Computed values

Rh3VS4 (space group P-43m)
functional: r2SCAN meta-GGA
plasma energy: 1.94 eV
square root of the mean-square Fermi velocity: 3.09 ×10⁵ m/s
product of electrical resistivity ρ and carrier mean free path λ: 44.7 ×10⁻¹⁶ Ω m²

monoclinic intermetallic Mg8Cu2In (space group C2/m)
functional: r2SCAN meta-GGA
plasma energy: 5.81 eV
square root of the mean-square Fermi velocity: 8.38 ×10⁵ m/s
product of electrical resistivity ρ and carrier mean free path λ: 13.0 ×10⁻¹⁶ Ω m²
minimum plasma frequency: 5.37 eV
maximum Drude plasma frequency: 6.02 eV
resistivity scaling figure of merit ρλ for the best axis: 12.0 ×10⁻¹⁶ Ω m²

orthorhombic intermetallic Ba2RhPtBi4 (space group Amm2)
functional: r²SCAN+rVV10
plasma energy: 3.14 eV
square root of the mean-square Fermi velocity: 5.12 ×10⁵ m/s
product of electrical resistivity ρ and carrier mean free path λ: 28.2 ×10⁻¹⁶ Ω m²
minimum plasma frequency: 2.04 eV
maximum Drude plasma frequency: 4.07 eV
resistivity scaling figure of merit ρλ for the best axis: 19.0 ×10⁻¹⁶ Ω m²

Ni2RuPdAl4 (space group R-3m)
functional: r2SCAN meta-GGA
plasma energy: 4.55 eV
square root of the mean-square Fermi velocity: 4.82 ×10⁵ m/s
product of electrical resistivity ρ and carrier mean free path λ: 13.4 ×10⁻¹⁶ Ω m²
minimum plasma frequency: 4.04 eV
maximum Drude plasma frequency: 4.79 eV
resistivity scaling figure of merit ρλ for the best axis: 11.8 ×10⁻¹⁶ Ω m²

CoPt2 (space group P-3m1)
functional: r2SCAN meta-GGA
plasma energy: 6.60 eV
square root of the mean-square Fermi velocity: 5.34 ×10⁵ m/s
product of electrical resistivity ρ and carrier mean free path λ: 6.75 ×10⁻¹⁶ Ω m²
minimum plasma frequency: 2.46 eV
maximum Drude plasma frequency: 7.89 eV
resistivity scaling figure of merit ρλ for the best axis: 4.76 ×10⁻¹⁶ Ω m²

monoclinic intermetallic GdPaRh2 (space group P21/m)
functional: r2SCAN meta-GGA
plasma energy: 3.15 eV
square root of the mean-square Fermi velocity: 3.62 ×10⁵ m/s
product of electrical resistivity ρ and carrier mean free path λ: 19.2 ×10⁻¹⁶ Ω m²
minimum plasma frequency: 2.90 eV
maximum Drude plasma frequency: 3.36 eV
resistivity scaling figure of merit ρλ for the best axis: 16.8 ×10⁻¹⁶ Ω m²

orthorhombic intermetallic Mn3FeRh4 (space group Pmmm)
functional: r2SCAN meta-GGA
plasma energy: 3.66 eV
square root of the mean-square Fermi velocity: 4.31 ×10⁵ m/s
product of electrical resistivity ρ and carrier mean free path λ: 17.3 ×10⁻¹⁶ Ω m²
minimum plasma frequency: 1.66 eV
maximum Drude plasma frequency: 4.73 eV
resistivity scaling figure of merit ρλ for the best axis: 9.61 ×10⁻¹⁶ Ω m²

La12InGa5 (space group Immm)
functional: r2SCAN meta-GGA
plasma energy: 1.21 eV
square root of the mean-square Fermi velocity: 1.45 ×10⁵ m/s
product of electrical resistivity ρ and carrier mean free path λ: 55.7 ×10⁻¹⁶ Ω m²
minimum plasma frequency: 1.05 eV
maximum Drude plasma frequency: 1.29 eV
resistivity scaling figure of merit ρλ for the best axis: 48.8 ×10⁻¹⁶ Ω m²

TiAu2Zn2 (space group Cmcm)
functional: r2SCAN meta-GGA
plasma energy: 3.79 eV
square root of the mean-square Fermi velocity: 4.44 ×10⁵ m/s
product of electrical resistivity ρ and carrier mean free path λ: 17.0 ×10⁻¹⁶ Ω m²
minimum plasma frequency: 2.42 eV
maximum Drude plasma frequency: 4.73 eV
resistivity scaling figure of merit ρλ for the best axis: 12.0 ×10⁻¹⁶ Ω m²

orthorhombic cobalt hafnium nitride (CoHf6N4) (space group Cmcm)
functional: r2SCAN meta-GGA
plasma energy: 3.35 eV
square root of the mean-square Fermi velocity: 4.24 ×10⁵ m/s
product of electrical resistivity ρ and carrier mean free path λ: 19.6 ×10⁻¹⁶ Ω m²
minimum plasma frequency: 2.30 eV
maximum Drude plasma frequency: 3.83 eV
resistivity scaling figure of merit ρλ for the best axis: 15.1 ×10⁻¹⁶ Ω m²

tetragonal intermetallic Hf3Fe2Ag (space group P4/mmm)
functional: r2SCAN meta-GGA
plasma energy: 3.67 eV
square root of the mean-square Fermi velocity: 4.23 ×10⁵ m/s
product of electrical resistivity ρ and carrier mean free path λ: 16.4 ×10⁻¹⁶ Ω m²
minimum plasma frequency: 1.31 eV
maximum Drude plasma frequency: 4.40 eV
resistivity scaling figure of merit ρλ for the best axis: 11.6 ×10⁻¹⁶ Ω m²

Ca2Pt7AlAs3 (space group I-4m2)
functional: r2SCAN meta-GGA
plasma energy: 2.27 eV
square root of the mean-square Fermi velocity: 3.32 ×10⁵ m/s
product of electrical resistivity ρ and carrier mean free path λ: 35.6 ×10⁻¹⁶ Ω m²
minimum plasma frequency: 1.47 eV
maximum Drude plasma frequency: 2.58 eV
resistivity scaling figure of merit ρλ for the best axis: 26.9 ×10⁻¹⁶ Ω m²

LaAu2Ga3 (space group C2/m)
functional: r2SCAN meta-GGA
plasma energy: 3.91 eV
square root of the mean-square Fermi velocity: 5.26 ×10⁵ m/s
product of electrical resistivity ρ and carrier mean free path λ: 18.2 ×10⁻¹⁶ Ω m²
minimum plasma frequency: 3.09 eV
maximum Drude plasma frequency: 4.67 eV
resistivity scaling figure of merit ρλ for the best axis: 13.7 ×10⁻¹⁶ Ω m²

ZrPdAs (space group P-62m)
functional: r2SCAN meta-GGA
plasma energy: 2.59 eV
square root of the mean-square Fermi velocity: 2.52 ×10⁵ m/s
product of electrical resistivity ρ and carrier mean free path λ: 20.9 ×10⁻¹⁶ Ω m²
minimum plasma frequency: 2.13 eV
maximum Drude plasma frequency: 3.32 eV
resistivity scaling figure of merit ρλ for the best axis: 15.0 ×10⁻¹⁶ Ω m²

monoclinic hafnium copper silicide (Hf2CuSi) (space group P21/m)
functional: r2SCAN meta-GGA
plasma energy: 3.77 eV
square root of the mean-square Fermi velocity: 3.59 ×10⁵ m/s
product of electrical resistivity ρ and carrier mean free path λ: 13.2 ×10⁻¹⁶ Ω m²
minimum plasma frequency: 2.87 eV
maximum Drude plasma frequency: 4.75 eV
resistivity scaling figure of merit ρλ for the best axis: 8.65 ×10⁻¹⁶ Ω m²

monoclinic Y4AlTeSe2 (space group P2/m)
functional: r²SCAN+rVV10
plasma energy: 3.38 eV
square root of the mean-square Fermi velocity: 5.49 ×10⁵ m/s
product of electrical resistivity ρ and carrier mean free path λ: 25.4 ×10⁻¹⁶ Ω m²
minimum plasma frequency: 2.93 eV
maximum Drude plasma frequency: 3.80 eV
resistivity scaling figure of merit ρλ for the best axis: 21.9 ×10⁻¹⁶ Ω m²

monoclinic intermetallic YCu2Sn2 (space group C2/m)
functional: r2SCAN meta-GGA
plasma energy: 4.95 eV
square root of the mean-square Fermi velocity: 9.22 ×10⁵ m/s
product of electrical resistivity ρ and carrier mean free path λ: 18.9 ×10⁻¹⁶ Ω m²
minimum plasma frequency: 4.01 eV
maximum Drude plasma frequency: 5.73 eV
resistivity scaling figure of merit ρλ for the best axis: 14.9 ×10⁻¹⁶ Ω m²

tetragonal intermetallic Ti4WCo3 (space group P4/mmm)
functional: r2SCAN meta-GGA
plasma energy: 3.97 eV
square root of the mean-square Fermi velocity: 3.71 ×10⁵ m/s
product of electrical resistivity ρ and carrier mean free path λ: 12.3 ×10⁻¹⁶ Ω m²
minimum plasma frequency: 3.03 eV
maximum Drude plasma frequency: 4.36 eV
resistivity scaling figure of merit ρλ for the best axis: 10.3 ×10⁻¹⁶ Ω m²

rhombohedral intermetallic Sr3Ir7Zn2 (space group R-3m)
functional: r2SCAN meta-GGA
plasma energy: 2.54 eV
square root of the mean-square Fermi velocity: 2.58 ×10⁵ m/s
product of electrical resistivity ρ and carrier mean free path λ: 22.4 ×10⁻¹⁶ Ω m²
minimum plasma frequency: 0.98 eV
maximum Drude plasma frequency: 3.03 eV
resistivity scaling figure of merit ρλ for the best axis: 16.0 ×10⁻¹⁶ Ω m²

RhPd2Sn4 (space group C2/m)
functional: r2SCAN meta-GGA
plasma energy: 4.19 eV
square root of the mean-square Fermi velocity: 6.41 ×10⁵ m/s
product of electrical resistivity ρ and carrier mean free path λ: 18.8 ×10⁻¹⁶ Ω m²
minimum plasma frequency: 3.41 eV
maximum Drude plasma frequency: 4.83 eV
resistivity scaling figure of merit ρλ for the best axis: 14.6 ×10⁻¹⁶ Ω m²

V3MoCr2 (space group P4/mmm)
functional: r2SCAN meta-GGA
plasma energy: 5.15 eV
square root of the mean-square Fermi velocity: 3.99 ×10⁵ m/s
product of electrical resistivity ρ and carrier mean free path λ: 8.02 ×10⁻¹⁶ Ω m²
minimum plasma frequency: 3.06 eV
maximum Drude plasma frequency: 5.92 eV
resistivity scaling figure of merit ρλ for the best axis: 6.10 ×10⁻¹⁶ Ω m²

Ru2HfGa (space group P4/mmm)
functional: r2SCAN meta-GGA
plasma energy: 4.99 eV
square root of the mean-square Fermi velocity: 5.40 ×10⁵ m/s
product of electrical resistivity ρ and carrier mean free path λ: 11.3 ×10⁻¹⁶ Ω m²
minimum plasma frequency: 4.50 eV
maximum Drude plasma frequency: 5.84 eV
resistivity scaling figure of merit ρλ for the best axis: 8.93 ×10⁻¹⁶ Ω m²

cubic ytterbium vanadium oxide (Yb2V2O7) (space group Fd-3m)
functional: r²SCAN+U
plasma energy: 0.36 eV
square root of the mean-square Fermi velocity: 0.38 ×10⁵ m/s
product of electrical resistivity ρ and carrier mean free path λ: 170 ×10⁻¹⁶ Ω m²
spin polarization P of the electric current: 100 %

Sc2MnPd (space group P4/mmm)
functional: r2SCAN meta-GGA
plasma energy: 5.18 eV
square root of the mean-square Fermi velocity: 4.90 ×10⁵ m/s
product of electrical resistivity ρ and carrier mean free path λ: 10.0 ×10⁻¹⁶ Ω m²
minimum plasma frequency: 4.94 eV
maximum Drude plasma frequency: 5.29 eV
resistivity scaling figure of merit ρλ for the best axis: 9.26 ×10⁻¹⁶ Ω m²

tetragonal intermetallic La2YCoBi (space group P4/mmm)
functional: r²SCAN+rVV10
plasma energy: 3.62 eV
square root of the mean-square Fermi velocity: 4.31 ×10⁵ m/s
product of electrical resistivity ρ and carrier mean free path λ: 18.1 ×10⁻¹⁶ Ω m²
minimum plasma frequency: 2.69 eV
maximum Drude plasma frequency: 4.00 eV
resistivity scaling figure of merit ρλ for the best axis: 15.3 ×10⁻¹⁶ Ω m²